compound & space group & functional & result \\
\hline
barium niobium oxide Ba$_{4}$Nb$_{2}$O$_{9}$ & P321 & r2SCAN & total spin moment 0.00 μB per formula unit \\
scandium titanium oxide Sc$_{2}$Ti$_{3}$O$_{9}$ & Cmcm & r2SCAN & net moment 0.00 μB/formula unit \\